{"formula": "TaPd5Au2", "sg": "I4/mmm", "xc": "r²SCAN", "real part of the dielectric function at 633 nm": -1.9, "imaginary part of the dielectric constant at a wavelength of 633 nm": 40}
{"formula": "AgTiTeO6", "sg": "C2/c", "xc": "r²SCAN", "ΔE_hull [meV atom⁻¹]": 28, "cohesive energy Ec [eV/atom]": 4.55, "density ρ [g cm⁻³]": 5.64, "formation energy per atom including spin-orbit coupling [eV/atom]": -1.556}
{"formula": "L10 iron palladium", "xc": "r²SCAN", "3d-projected local density of states at the Fermi level per eV per iron atom": 0.79, "4d-projected local density of states at the Fermi level per eV per palladium atom": 0.17}
{"formula": "RbNaBi2Ti4O12", "sg": "Amm2", "case": "constrained to the KNaBi2Ti4O12 lattice", "xc": "r²SCAN", "remark": "doubtful", "orientationally averaged effective hole mass (harmonic average) [mₑ]": 1.515}